DFT results

CsNbTeO6 in P4_122 was studied in r²SCAN, where its cell volume V (36 atoms) equals 553.0 Å³. K2VAsO5 in Pma2 was studied in r²SCAN, where its volume of the unit cell (18 atoms) equals 308.9 Å³ and its volume per atom equals 17.16 Å³. Cd3MgSe4 in R3m was studied in PET-MAD-S 1.6 (machine-learned potential), where its unit cell volume (hexagonal axes) equals 676.7 Å³, its number of formula units Z equals 3 and its volume per atom equals 28.20 Å³. C6H6ClN in P2_1/m was studied in r²SCAN+D3(BJ), where its volume of the unit cell equals 297.4 Å³ and its number of atoms in the cell equals 28. BeHgZn2Se4 in R3m was studied in PET-OMAD-S (machine-learned potential), where its cell volume (hexagonal axes, 24 atoms) equals 537.8 Å³. Within vdW-DF-C09, Pb3SeTe2 in P-3m1 is found to have a unit cell volume (6 atoms) of 194.1 Å³. NbHfSiGe in Pmmm was studied in PET-MAD-S 1.6 (machine-learned potential), where its unit cell volume (4 atoms) equals 69.01 Å³ and its volume per atom equals 17.25 Å³. Within PET-MAD-S 1.6 (machine-learned potential), TaWMoAs3 in Amm2 is found to have a unit cell volume of 198.9 Å³ and a number of atoms in the cell of 12. Within SCAN, MgScZr2C in P4/mmm is found to have a unit cell volume of 96.40 Å³ and a number of formula units Z of 1. Ga2BN2As in Imm2 was studied in SevenNet-0 (machine-learned potential), where its volume of the unit cell (Z = 2) equals 153.0 Å³. YRe2SiC in Cmcm was studied in MACE-MPA-0 (machine-learned potential), where its unit-cell volume equals 313.9 Å³ and its number of atoms in the cell equals 20. Cu3ZnO4 in Pmm2 was studied in GGA-PBEsol, where its unit-cell volume (Z = 1) equals 85.56 Å³ and its volume per atom equals 10.69 Å³. La2FeCoO6 in R-3 was studied in r²SCAN+rVV10, where its unit cell volume (hexagonal axes, Z = 3) equals 340.8 Å³. Within r²SCAN, Ru4GaGe3 in Im-3m is found to have a unit cell volume (Z = 2) of 216.6 Å³. Cd4SnSe5 in I4/mmm was studied in HSE, where its cell volume V (20 atoms) equals 476.0 Å³. Within GGA-PBEsol, Ta2Ti2GeSi in P4mm is found to have a conventional cell volume (6 atoms) of 93.27 Å³. Within GGA-PBEsol, Hf3VCN3 in I4mm (remark: not the ground state) is found to have a volume of the unit cell (16 atoms) of 176.9 Å³. Within HSE06+D3, rock-salt UO is found to have a cell volume V (8 atoms) of 112.2 Å³. Within r²SCAN, BaSrGa in F-43m is found to have a unit cell volume of 505.8 Å³ and a number of formula units Z of 4. Pt2GeSi in Pmn21 was studied in PET-OMAD-S (machine-learned potential), where its unit cell volume equals 124.0 Å³, its number of formula units Z equals 2 and its volume per atom equals 15.50 Å³. Within MACE-MPA-0 (machine-learned potential), K6CTe in P-6m2 is found to have a conventional cell volume (8 atoms) of 325.0 Å³. La2Cu4Al3Sn in P-4m2 was studied in r²SCAN, where its volume of the conventional unit cell (Z = 1) equals 193.5 Å³. Sc2AlN3 in P-3m1 was studied in PET-OMat-S (machine-learned potential), where its cell volume V equals 63.01 Å³, its number of formula units Z equals 1 and its volume per atom equals 10.50 Å³. Within PET-OMat-S (machine-learned potential), VHfS4 in I-4 is found to have a unit cell volume of 338.5 Å³ and a number of formula units Z of 2.